First-principles data

Na4UO2(CO3)3 [Cc]
functional: r2SCAN shifted to the HSE06 gap
onset of direct absorption at 1 per μm: 4.26 eV
theoretical onset above band gap: 0.00 eV
onset of direct absorption at 10 per μm: 5.07 eV
direct absorption at 589 nm: 0.00 per μm
efficiency of an ideal solar cell 0.5 μm thick by direct absorption: 0.0 %

Cs2OsF6 [P-3m1]
functional: DFT-r2SCAN
electron density of states mass: 24 m_e
effective density of conduction states at 300 K: 2.9e+21 per cm³
distance to the next conduction band of its spin: 0.01 eV
hole density of states mass: 24 m_e
effective density of valence states at 300 K: 2.9e+21 per cm³
distance to the next valence band of its spin: 0.02 eV

Y<sub>3</sub>SbAs<sub>2</sub> [P-3m1]
functional: DFT-HSE06
theoretical band gap: 0.00 eV

Zr<sub>2</sub>Ti<sub>3</sub>In<sub>3</sub> [Immm]
functional: DFT-r2SCAN
electrons per atom (filled shells, In 5p): 2.5
band centre from the Fermi level (filled shells, In 5p): -2.76 eV

β-Ga2Se3 [Cc]
functional: DFT-HSE06
theoretical widest gap near the Fermi level: 2.145 eV
theoretical gap between filled and empty levels: 2.145 eV
experimental value: band gap 1.98 eV (β, 300 K, indirect, optical absorption)

Ba<sub>12</sub>In<sub>3</sub>O<sub>4</sub> [Im-3]
functional: r2SCAN+rVV10
mean Bader basin volume (Ba): 34.4 Å³
mean Bader basin volume (In): 59.2 Å³
mean Bader basin volume (O): 16.9 Å³

Ag<sub>2</sub>O<sub>3</sub> (silver(III) oxide) [Fdd2]
functional: DD-r2SCANH with spin-orbit coupling
theoretical band gap: 1.33 eV

Ba<sub>5</sub>Hf<sub>4</sub>S<sub>13</sub> [I4/mmm]
functional: r2SCAN+SOC
valence spin splitting: 0.00 meV
valence spin splitting coefficient α: 0.00 eV Å
conduction spin splitting: 0.00 meV
conduction spin splitting coefficient α: 0.00 eV Å

scheelite-type strontium chromate, missing Cr atom (VCr), growth conditions most conducive to defect formation
functional: r2SCAN with HSE06 band edges
formation energy with Fermi level at valence band top (charge -3): 16.67 eV
formation energy with Fermi level at valence band top (charge -4): 20.76 eV

Hf<sub>2</sub>C [R-3m]
functional: DFT-r2SCAN
mean Bader charge (Hf): 1.18 e
mean Bader charge (C): -2.36 e

HgZnSSe [P3m1]
functional: DFT-HSE06
theoretical smallest direct gap: 0.785 eV

Bi<sub>2</sub>S<sub>3</sub> (bismuth(III) sulfide) [C2/m]
functional: r2SCAN and r2SCAN+rVV10
highest polar longitudinal frequency: 295 cm-1

rocksalt scandium monoselenide [Fm-3m], -2% equibiaxial strain in (001)
functional: DFT-r2SCAN
density: 5.242 g/cm³
mean distance to the nearest neighbour: 2.675 Å
shortest distance from Sc to its first shell of neighbours: 2.675 Å
longest distance from Sc to its first shell of neighbours: 2.742 Å
strain normal to the (001) plane: 0.447 %

Ca<sub>2</sub>Ni<sub>16</sub>In [R3m]
functional: DFT-r2SCAN
mean Bader basin volume (Ca): 12.1 Å³
mean Bader basin volume (Ni): 12.7 Å³
mean Bader basin volume (In): 14.7 Å³

Ba<sub>2</sub>MgAsP [Cmc2<sub>1</sub>], holes in the valence band
functional: HSE06+SOC
highest power factor over relaxation time (with a coefficient of at least 100 microvolt per K, 300 K): 4.2 ×10¹⁰ W/(m K² s)

LiTlReCl<sub>6</sub> [P-31c]
functional: r2SCAN+rVV10
field gradient Vzz (Li): 0.011 ×10²¹ V/m²
field gradient's asymmetry (Li): 0.05
quadrupole coupling size (Li): 0.011 MHz
highest NQR line (Li): 0.005 MHz
field gradient Vzz (Tl): -6.87 ×10²¹ V/m²
field gradient's asymmetry (Tl): 0.02